First-principles data

## rhombohedral GaIn4N3As2 [R3m]
MACE-MPA-0 (machine-learned potential) results
cell volume V (hexagonal axes, Z = 3): 598.3 Å³
volume per atom: 19.94 Å³

## hexagonal ZnLa6Sb2 [P-62m]
r²SCAN+rVV10 results
cell volume V (Z = 1): 292.5 Å³